compound & symmetry & theory & result \\
\hline
Rb$_6$AuBr$_2$Cl$_3$ & C2/m, no. 12 & r2SCAN+rVV10 & bromine electric field gradient (V$_{zz}$) 0.98 ×10²¹ V/m²; EFG asymmetry (Br) 0.21; Br quadrupolar coupling magnitude 7.35 MHz; highest nuclear quadrupole resonance frequency of bromine 3.70 MHz \\
Y2Zn2Ga3 & Cmcm & r²SCAN & zinc electric field gradient (V$_{zz}$) -2.83 ×10²¹ V/m²; EFG asymmetry (Zn) 0.51; Zn quadrupolar coupling magnitude 8.34 MHz; highest nuclear quadrupole resonance frequency of zinc 2.39 MHz \\
lanthanum magnesium aluminum selenide (La$_3$MgAlSe$_7$) & P6$_3$, no. 173 & r2SCAN+rVV10 & lanthanum electric field gradient (V$_{zz}$) -8.38 ×10²¹ V/m²; EFG asymmetry (La) 0.91; La quadrupolar coupling magnitude 41.8 MHz; highest nuclear quadrupole resonance frequency of lanthanum 8.15 MHz; magnesium electric field gradient (V$_{zz}$) -0.041 ×10²¹ V/m²; EFG asymmetry (Mg) 0.00 \\
BaPt$_2$GeSb & P2$_1$/m, no. 11 & r²SCAN & barium electric field gradient (V$_{zz}$) -3.12 ×10²¹ V/m²; EFG asymmetry (Ba) 0.49; Ba quadrupolar coupling magnitude 17.8 MHz; highest nuclear quadrupole resonance frequency of barium 9.26 MHz; germanium electric field gradient (V$_{zz}$) -7.15 ×10²¹ V/m²; EFG asymmetry (Ge) 0.24 \\
Sr-Al-Sn compound SrAlSn$_3$ & C2/m, no. 12 & r²SCAN & strontium electric field gradient (V$_{zz}$) 1.51 ×10²¹ V/m²; EFG asymmetry (Sr) 0.86; Sr quadrupolar coupling magnitude 11.1 MHz; highest nuclear quadrupole resonance frequency of strontium 1.74 MHz; aluminum electric field gradient (V$_{zz}$) -1.59 ×10²¹ V/m²; EFG asymmetry (Al) 0.12 \\
YSc3In4 & Pmma & r²SCAN & yttrium electric field gradient (V$_{zz}$) -2.43 ×10²¹ V/m²; EFG asymmetry (Y) 0.51 \\
strontium lanthanum gold silicide (SrLaAuSi$_3$) & Fmmm, no. 69 & r²SCAN & strontium electric field gradient (V$_{zz}$) -1.71 ×10²¹ V/m²; EFG asymmetry (Sr) 0.89; Sr quadrupolar coupling magnitude 12.6 MHz; highest nuclear quadrupole resonance frequency of strontium 1.96 MHz; lanthanum electric field gradient (V$_{zz}$) 3.00 ×10²¹ V/m²; EFG asymmetry (La) 0.56 \\
Bi$_3$SbTe$_6$ & R$\bar{3}$m, no. 166 & r2SCAN+rVV10 & bismuth electric field gradient (V$_{zz}$) 3.94 ×10²¹ V/m²; EFG asymmetry (Bi) 0.05; Bi quadrupolar coupling magnitude 40.2 MHz; highest nuclear quadrupole resonance frequency of bismuth 6.70 MHz; antimony electric field gradient (V$_{zz}$) -0.51 ×10²¹ V/m²; EFG asymmetry (Sb) 0.00 \\
barium strontium molybdenum oxide (Ba$_2$SrMoO$_6$) & P2$_1$/c, no. 14 & r²SCAN & barium electric field gradient (V$_{zz}$) -6.44 ×10²¹ V/m²; EFG asymmetry (Ba) 0.30; Ba quadrupolar coupling magnitude 36.8 MHz; highest nuclear quadrupole resonance frequency of barium 18.7 MHz; strontium electric field gradient (V$_{zz}$) -1.88 ×10²¹ V/m²; EFG asymmetry (Sr) 0.72 \\
PtInGa2 & Cmcm & r²SCAN & indium electric field gradient (V$_{zz}$) 20.9 ×10²¹ V/m²; EFG asymmetry (In) 0.88; In quadrupolar coupling magnitude 390 MHz; highest nuclear quadrupole resonance frequency of indium 60.7 MHz; gallium electric field gradient (V$_{zz}$) -1.52 ×10²¹ V/m²; EFG asymmetry (Ga) 0.16 \\
aluminum vanadium oxide (AlVO$_3$) & P2$_1$/m, no. 11 & r2SCAN+U & aluminum electric field gradient (V$_{zz}$) -2.11 ×10²¹ V/m²; EFG asymmetry (Al) 0.56; Al quadrupolar coupling magnitude 7.49 MHz; highest nuclear quadrupole resonance frequency of aluminum 2.13 MHz; vanadium electric field gradient (V$_{zz}$) 6.13 ×10²¹ V/m²; EFG asymmetry (V) 0.44 \\
tantalum manganese silicide (TaMnSi) & P$\bar{6}$2m, no. 189 & r²SCAN & tantalum electric field gradient (V$_{zz}$) -7.18 ×10²¹ V/m²; EFG asymmetry (Ta) 0.34; Ta quadrupolar coupling magnitude 550 MHz; highest nuclear quadrupole resonance frequency of tantalum 116 MHz; manganese electric field gradient (V$_{zz}$) 0.97 ×10²¹ V/m²; EFG asymmetry (Mn) 0.03 \\
Ca-Hf-Zn compound CaHf$_2$Zn$_9$ & R$\bar{3}$m, no. 166 & r²SCAN & calcium electric field gradient (V$_{zz}$) 0.13 ×10²¹ V/m²; EFG asymmetry (Ca) 0.00; Ca quadrupolar coupling magnitude 0.130 MHz; highest nuclear quadrupole resonance frequency of calcium 0.028 MHz; hafnium electric field gradient (V$_{zz}$) 11.8 ×10²¹ V/m²; EFG asymmetry (Hf) 0.00 \\
lanthanum copper silicide (LaCu$_3$Si) & Cmcm, no. 63 & r²SCAN & lanthanum electric field gradient (V$_{zz}$) -3.02 ×10²¹ V/m²; EFG asymmetry (La) 0.71; La quadrupolar coupling magnitude 15.1 MHz; highest nuclear quadrupole resonance frequency of lanthanum 3.06 MHz; silicon electric field gradient (V$_{zz}$) -1.95 ×10²¹ V/m²; EFG asymmetry (Si) 0.56 \\
Pt-Sn compound PtSn$_4$ & P4/nbm, no. 125 & r²SCAN & tin electric field gradient (V$_{zz}$) -5.06 ×10²¹ V/m²; EFG asymmetry (Sn) 0.29 \\
Sc2TeSe2 & Immm & r2SCAN+rVV10 & scandium electric field gradient (V$_{zz}$) -0.27 ×10²¹ V/m²; EFG asymmetry (Sc) 0.57; Sc quadrupolar coupling magnitude 1.45 MHz; highest nuclear quadrupole resonance frequency of scandium 0.300 MHz; tellurium electric field gradient (V$_{zz}$) -10.3 ×10²¹ V/m²; EFG asymmetry (Te) 0.26 \\